BaNb2As2 in I4/mmm; r2SCAN; cell volume V: 236.5 Å³; number of formula units Z: 2; volume per atom: 23.65 Å³
BaYMn4P4 in P4/mmm; LDA (remark: doubtful); unit cell volume (Z = 1): 154.5 Å³; volume per atom: 15.45 Å³